Calculated properties

Ba$_{6}$ZnRu$_{2}$O$_{12}$ (C2/m), at 600 K by r2SCAN => cutoff frequency for 50% of the phonon heat transport in 100 nm grains 54 cm-1, cutoff frequency for 90% of the phonon heat transport in 100 nm grains 226 cm-1